DFT results

Task: estimate the r²SCAN+rVV10 result for RuAl(110) (Pm-3m) deposited on CdS(110) (F-43m) (remark: this method failed a lab check: work of separation).
Answer: ideal work of separation (W_sep) 1.82 J m-2

Task: estimate the HSE06 with spin–orbit coupling result for holes in Li2BaSi in Pmmn.
Answer: Seebeck coefficient at 600 K and a carrier concentration of 1e+18 cm⁻³ 21 μV K⁻¹, Seebeck coefficient at 600 K and a carrier concentration of 1e+19 cm⁻³ 26 μV K⁻¹, Seebeck coefficient at 600 K and a carrier concentration of 1e+20 cm⁻³ 62 μV K⁻¹ and Seebeck coefficient at 600 K and a carrier concentration of 1e+21 cm⁻³ 30 μV K⁻¹

Q: What does r²SCAN give for SrDy2S4 in Pnma?
A: The m*_DOS (electrons) is 0.60 m_0, the effective density of states for electrons at T = 300 K is 1.2e+19 cm⁻³, the energy distance from the lowest conduction band to the next is 0.27 eV, the mh* is 0.98 m_0, the hole density-of-states effective mass is 1.4 m_0 and the Nv at 300 K is 4.2e+19 cm⁻³.

Q: What does r²SCAN+rVV10 with HSE06 band edges give for the point defect Sr_Ag in BaAgAs in P63/mmc (optimal growth conditions for forming the defect)?
A: The defect formation energy of the +1 charge state for EF at the valence band edge is 1.20 eV and the defect formation energy of the 0 charge state for EF at the valence band edge is 1.88 eV.

Task: estimate the r²SCAN+rVV10 result for SrPbCl4 in I41/amd.
Answer: me* (∥ ab) 0.63 m_0

Q: What does rVV10 give for BiSbSSe2 in P3m1?
A: The shear modulus (VRH average) is 15.55 GPa, the Hill-averaged Young's modulus is 40.78 GPa, the elastic tensor component C11 is 78.59 GPa, the elastic tensor component C12 is 27.01 GPa, the elastic tensor component C13 is 20.62 GPa and the elastic tensor component C33 is 44.89 GPa.

Q: What does r²SCAN give for Ca3Ag2Ge in P-3m1?
A: The Ge-site Vzz is -0.33 ×10²¹ V/m², the quadrupole asymmetry parameter for germanium is 0.00, the abs(CQ) for Ge is 1.55 MHz and the position of the highest-frequency peak in the germanium NQR spectrum is 0.259 MHz.

Task: estimate the r²SCAN result for Cs2MoF5 in P4/mmm (biaxial ε∥ = +1.5%, (001) plane) (remark: not the ground state).
Answer: lowest zone-center optical phonon frequency (negative if imaginary) 42.12 cm^-1

Q: What does r²SCAN give for In8GaSn2 in Immm?
A: The density of states at the Fermi level is 0.41 per eV per atom.

Q: What does r²SCAN+rVV10 shifted to the HSE06 gap give for AgNbS3 in P-1?
A: The calculated absorption onset relative to the band gap is 0.15 eV, the photon energy hν at the 10 per micron onset of direct absorption is 1.31 eV, the direct absorption coefficient at 589 nm is 34 per μm and the photovoltaic efficiency limit of a 0.5 μm film from direct optical transitions is 16.9 %.

Q: What does r²SCAN+rVV10 give for Mg8O in F-43m?
A: The magnetic moment is 0.0 μB per atom.

Task: estimate the r²SCAN+rVV10 with HSE06 band edges result for the InGaO3(0001) (P63/mmc)/WS2(0001) (P63/mmc) interface.
Answer: valence band lineup (film measured from the substrate) -3.93 eV and conduction band lineup (film measured from the substrate) -2.14 eV